Computed values

Q: What does r²SCAN give for Nb2Ta13 (P4_2/mnm)?
A: The G-modulus is 62 GPa and the Young's modulus is 168 GPa.

Q: What does r²SCAN give for WScBa2O5N (I4mm)?
A: The G-modulus is 86 GPa and the Young's modulus is 213 GPa.

Task: estimate the r²SCAN result for Hf3Pd12Zn (P4/mmm).
Answer: G-modulus 79.2 GPa, Young's modulus 208 GPa, Poisson's ratio σ 0.31, mass density 12.6 g/cm^3, bulk modulus of elasticity 184 GPa and universal anisotropy index A^U 0.50

Q: What does r²SCAN give for InAuCe (P-62m)?
A: The G-modulus is 34.5 GPa, the Young's modulus is 90.3 GPa, the Poisson's ratio σ is 0.31, the mass density is 10.1 g/cm^3, the bulk modulus of elasticity is 78.0 GPa and the universal anisotropy index A^U is 0.65.